We ran r2SCAN meta-GGA on YSc₄ in I4/mmm, tetragonal and found that its average Y Bader charge is 0.47 e. When Na2Zn3(SeO3)4 in C2/c (on the r2SCAN structure) is calculated with B3LYP, the theoretical E_g is 5.5 eV. We ran r2SCAN meta-GGA on La₄Zn₂Al in R3̄m, rhombohedral and found that its avg. Bader vol. (La) is 28.8 Å^3, its avg. Bader vol. (Zn) is 29.2 Å^3 and its avg. Bader vol. (Al) is 28.6 Å^3. We ran r2SCAN meta-GGA on AgCu₂Ga in P4/mmm, tetragonal (constrained to the RhCu₂Ga lattice) (remark: doubtful: differences from other cells or methods may come from unequal k-meshes, smearings or other settings) and found that its lowest optical phonon frequency at Γ (imaginary shown as negative) is 109.2 1/cm. When SnSeTe in P3̄m1, trigonal (-1.5% isotropic strain within the (0001) plane) is calculated with HSE06 hybrid DFT, the theoretical E_g is 0.0 eV. When the (0001) facet of RhIr₂Pt₄ in R3̄m, rhombohedral (slab: large) is calculated with BEEF-vdW, on RPBE's structures, the ΔE_OH* (BEEF-vdW) is 0.96 eV, the ΔE_OOH* (BEEF-vdW) is 3.86 eV and the E_ads(OH) − E_ads(OOH) (BEEF-vdW) is -2.90 eV. When interstitial O in Hf2ON2 in P1 (in the growth that favours it most) is calculated with r2SCAN with HSE06 band edges, the defect formation energy ΔH_D,q (q = -2, E_F = E_V) is 5.21 eV. We ran r2SCAN+rVV10 on CuSiO₃ in Pmma, orthorhombic and found that its frequency-pressure slope of the highest phonon mode is 3.5 cm-1/GPa, its Grüneisen parameter of the highest-frequency mode is 0.15, its minimum mode Grüneisen parameter γ_min (ω ≥ 50 cm-1) is -0.86 and its bulk modulus is 47 GPa. When the (101) facet of Nb₆MoMn in I4/mmm, tetragonal (half a layer of Mn termination above Nb) is calculated with r2SCAN meta-GGA, the outward displacement of the outermost Mn atoms relative to the slab centre is -0.09 Å. We ran DFT (PBEsol) on Si2C3 in I-4m2 (at 10 GPa) and found that its lowest optical phonon frequency at Γ (imaginary shown as negative) is 232.2 1/cm, its directionally averaged lattice thermal conductivity κ_L at 300 K is 126.2 W/(m·K), its lattice contribution to the thermal conductivity normal to the c axis at 300 K is 136.3 W/(m·K) and its isotropic average of the lattice thermal conductivity tensor at 300 K in the absence of isotopic disorder is 135.9 W/(m·K). When Sr₃Ni₆Sb₄P₂ in Immm, orthorhombic is calculated with r2SCAN meta-GGA, the DOS at the Fermi level (SOC included) is 0.63 per eV per atom. When ZnIn2Te4 in I-4 is calculated with r2SCAN+rVV10 shifted to the HSE06 gap, the theoretical absorption onset relative to the band gap is 0.06 eV, the photon energy at which the direct absorption coefficient reaches 10 μm⁻¹ is 2.51 eV, the 589 nm absorption coefficient due to k-conserving transitions is 3.5 per μm and the theoretical maximum power conversion efficiency of a 0.5 μm thick solar cell from direct absorption is 26.0 %.